Compound; Symmetry; Method; Mass of S taken up in step 1 relative to initial sample mass [%]
Fe2Pt5Al; Cmmm; r2SCAN; 2.9